First-principles data

formula, space group, functional, result
KLiBr2, Cmcm, r2SCAN+rVV10, energy above hull 9 meV/atom; cohesive energy 3.23 eV/atom; density 2.99 g/cm³
MgV4O8, Cm, r2SCAN+U, energy above hull 95 meV/atom; density 3.96 g/cm³
Ag2AlF5, Immm, r2SCAN, energy above hull 0.0 meV/atom; cohesive energy 4.26 eV/atom; density 5.43 g/cm³
Cd4MnSeS4, I-4, r2SCAN+rVV10, energy above hull 13 meV/atom; cohesive energy 3.20 eV/atom; density 4.75 g/cm³